Calculated properties

Formula; Space group; System; Functional; Remark; Result
YRuIn2; Cmcm; -; r2SCAN meta-GGA; -; "nearest-neighbour bond length d(Ru–In) 2.77 Å; nearest-neighbour bond length d(Y–Ru) 2.92 Å"
orthorhombic Zn₃AsO₇B; Pna2₁; F incorporated on the O sublattice (F_O); the study of a defect in HSE06 (on r2SCAN's structures); -; "dopant donor ionisation energy from the conduction-band edge calculated with HSE06 1.12 eV; defect acceptor ionization energy EA − EV calculated with HSE06 3.28 eV; min(ET − EV, EC − ET) for the deepest defect level in HSE06 1.12 eV"
CrV2Se2S4; Pc; -; r2SCAN+rVV10; -; mean atomic volume 18 A^3/atom
tetragonal Al₂Ni₉Hf; P4/mmm; -; r2SCAN meta-GGA; -; "unscreened free-carrier plasma energy ħω_p 2.86 eV; minimum unscreened plasma energy over polarizations 2.52 eV; lowest plasmon excitation energy 17.99 eV; negative of the ratio of the real to the imaginary part of the permittivity at 633 nm 0.31; total solar absorptance of an opaque surface 37 %; luminous transmittance of a 10 nm thick film 18 %"
trigonal PbHfSe₃Te; P3m1; -; rVV10; -; "elastic stiffness coefficient c33 36.32 GPa; elastic stiffness coefficient c44 4.16 GPa; Poisson's ratio νH in the Hill approximation 0.340"
monoclinic Cs₃VO₈C; Cm; -; r2SCAN meta-GGA; signs depend on the cell's orientation; "electronic contribution to the electro-optic coefficient r51 -1.33 pm/V; electronic contribution to the electro-optic coefficient r13 -1.34 pm/V; electronic contribution to the electro-optic coefficient r33 -0.16 pm/V; electronic contribution to the electro-optic coefficient r31 -0.86 pm/V; electronic contribution to the electro-optic coefficient r62 0.69 pm/V; electronic contribution to the electro-optic coefficient r11 -0.70 pm/V"
monoclinic IrNi₄Co₄; C2/m; -; r2SCAN + spin-orbit coupling; -; spin-only saturation magnetization μ₀M_s 1.30 T
orthorhombic Cd₂HgTe₃; Cmc2₁; Te on the Hg site (Te_Hg); r2SCAN+rVV10 with HSE06 band edges; -; "ZPL position for electron capture by a center of charge +1 0.81 eV; dFC (electron capture, initial charge state +1) 0.45 eV; average vibrational quantum for electron capture by a centre of charge +1 13 meV; classical activation energy for non-radiative electron capture by a centre of charge +1 0.07 eV; luminescence peak if a centre of charge +1 captures an electron radiatively 0.37 eV; free-to-bound emission linewidth at room temperature (electron capture in charge state +1) 0.36 eV"
Rh6Zn5Al; Cmmm; -; r2SCAN meta-GGA; -; DOS(EF) 0.38 per eV per atom
Sn4SeS3; P-1; -; HSE06 hybrid DFT; doubtful: it includes the strain energy of another functional's geometry; E_rel (reference: Cm ordering, 50% unlike pairs) -0.887 meV/atom
molybdenite (molybdenum(IV) sulfide); P6₃/mmc; Be incorporated on the Mo sublattice (Be_Mo); DD-RSH-CAM; further charges may be stable; "(0/1-) acceptor level above the valence band 0.40 eV; (0/1-) acceptor level below the conduction band 1.07 eV"
Cs2SrCl4; I4/mmm; on the lattice of Cs2CaCl4; PBEsol+D3; -; calculated electronic band gap 5.3 eV